Ti on the Ta site in Ag7TaS6 (space group Pc) was studied in r²SCAN with HSE06 band edges, where its no. of unpaired electrons for defect charge 0 equals 1 and its no. of unpaired electrons for defect charge -1 equals 0.00.